Simulation summary

According to r²SCAN+U, Na₂MoF₅ [C2/c] has a 4d-projected electron count per Mo site in the occupied bands of 3.8, a normalized first moment of the occupied Mo 4d projected density of states about the VBM of -2.58 eV, a 2p-projected electron count per F site in the occupied bands of 5.7 and a normalized first moment of the occupied F 2p projected density of states about the VBM of -4.27 eV.
At the r²SCAN level, Cs₃ZrOF₅ [I4mm] shows a 2p-projected electron count per F site in the occupied bands of 5.7 and a normalized first moment of the occupied F 2p projected density of states about the VBM of -3.11 eV.